DFT results

crystal; space group; theory; Sc–neighbour distance averaged over the 6 closest atoms [Å]; Y–neighbour distance averaged over the 6 closest atoms [Å]
YScAlN3; Cm; HSE06; 2.274; 2.340